DFT results

Crystal & Space group & Functional & Result \\
\hline
RbMnCmWO6 & P21 & r2SCAN+U & site moments (Mn) -4.06 μB; site moments (Cm) 6.38 μB; site moments (W) -0.04 μB \\
tetragonal Y₅NiSe₄ & I4/m & r2SCAN meta-GGA & site moments (Ni) -0.08 μB \\
triclinic Mn₂FeAlO₆ & P1 & r2SCAN+U & site moments (Fe) -3.90 μB \\
rhombohedral Co₂Fe₃W(PO₄)₆ & R3 & r2SCAN+U & site moments (W) -0.44 μB \\
monoclinic Sr₄RhBi & C2/c & r2SCAN meta-GGA & site moments (Rh) 0.08 μB \\
Mo2Cr21C6 & Fm-3m & r2SCAN meta-GGA & site moments (C) 0.02 μB \\
monoclinic TlCoTaS₃ & P2₁/m & r2SCAN meta-GGA & site moments (Co) 1.45 μB; site moments (Ta) -0.17 μB \\
trigonal Ba₃ZrNb₂O₉ & P-3m1 & r2SCAN meta-GGA & site moments (Nb) 0.11 μB \\
tetragonal Sc₂CoRh & P4/mmm & r2SCAN meta-GGA & site moments (Sc) -0.21 μB; site moments (Co) 1.22 μB; site moments (Rh) 0.04 μB \\
trigonal Cs₃NaPu₂Br₉ & P-3m1 & r2SCAN+rVV10 & site moments (Pu) 5.14 μB \\
trigonal Cs₃Na₂UCl₉ & P-3m1 & r2SCAN+U & site moments (U) 1.88 μB \\
trigonal BaPdNpO₆ & P-31c & r2SCAN meta-GGA & site moments (Np) 1.04 μB; site moments (O) -0.05 μB \\
cubic U₆Co₁₂Ge₄C & Im-3m & r2SCAN meta-GGA & site moments (U) -1.51 μB; site moments (Co) 1.32 μB; site moments (Ge) 0.06 μB; site moments (C) 0.11 μB \\
rhombohedral Tl₂HgNpBr₆ & R3 & r2SCAN+U & site moments (Np) 3.00 μB \\
cubic CrPt₇ & Fm-3m & r2SCAN meta-GGA & site moments (Cr) 3.33 μB \\
SrMoF6 & R-3 & r2SCAN+U & site moments (Mo) 1.12 μB \\
triclinic Ca₆Co₃RhO₁₂ & P-1 & r2SCAN+U & site moments (Rh) -0.73 μB \\
YCo3C & Pm-3m & r2SCAN meta-GGA & site moments (Y) -0.22 μB; site moments (Co) 1.40 μB; site moments (C) 0.08 μB \\